hafnium silicate (HfSiO4), diffusion of interstitial C, zircon-type, charge state +4; RPA+ on HSE06's orbitals (remark: this method missed its lab check); diffusion barrier along [0 0 1]: 2.20 eV
germanium dioxide (GeO2) [P3_121], diffusion of interstitial H, α-quartz, charge state +1; r²SCAN; 3D migration barrier: 0.30 eV